First-principles data

Calculations on Ag₂MnAlTe₄ (I4̄, no. 82) with r2SCAN+rVV10 (remark: without LO-TO splitting) yield a highest zone-center phonon of 302 cm-1.
With r2SCAN meta-GGA, we obtain for Ba₃IrO₆ (C2/m, no. 12) (remark: without LO-TO splitting) a highest zone-center phonon of 722 cm-1.
With SevenNet-0 (machine-learned potential), we obtain for UAg2Ge2 (I4/mmm) (remark: without LO-TO splitting) a highest zone-center phonon of 277 cm-1.
With PET-MAD-S 1.6 (machine-learned potential), we obtain for ordered KNa₀.₅Li₀.₅Te₀.₅Se₀.₅ (I2₁2₁2₁, no. 24) (remark: without LO-TO splitting) a highest zone-center phonon of 300 cm-1.